DFT results

| Compound | Space group | Case | Method | Result |
|---|---|---|---|---|
| MgSc2CSb | P4/mmm | - | PBEsol | resistivity times mean free path, ρλ (in the basal plane) 21.11 10⁻¹⁶ Ω m²; resistivity times mean free path, ρλ (along c) 16.55 10⁻¹⁶ Ω m²; Poisson's ratio (Hill average) 0.196; longitudinal speed of sound in a polycrystal 6.509 km/s; transverse speed of sound in a polycrystal 4.001 km/s; elastic Debye temperature 505.3 K |
| YZnSi | I4₁md | - | PBEsol | resistivity times mean free path, ρλ (in the basal plane) 15.79 10⁻¹⁶ Ω m²; resistivity times mean free path, ρλ (along c) 16.17 10⁻¹⁶ Ω m²; Poisson's ratio (Hill average) 0.213; longitudinal speed of sound in a polycrystal 5.934 km/s; transverse speed of sound in a polycrystal 3.583 km/s; elastic Debye temperature 441.4 K |
| LaCuNiP₂ | I4̄m2 | - | PBEsol | resistivity times mean free path, ρλ (in the basal plane) 14.09 10⁻¹⁶ Ω m²; resistivity times mean free path, ρλ (along c) 11.61 10⁻¹⁶ Ω m²; Poisson's ratio (Hill average) 0.317; longitudinal speed of sound in a polycrystal 5.040 km/s; transverse speed of sound in a polycrystal 2.607 km/s; elastic Debye temperature 346.5 K |
| ScZr3 | P-6m2 | on the lattice of YZr3 | r²SCAN | resistivity times mean free path, ρλ (in the basal plane) 17.50 10⁻¹⁶ Ω m²; resistivity times mean free path, ρλ (along c) 30.83 10⁻¹⁶ Ω m² |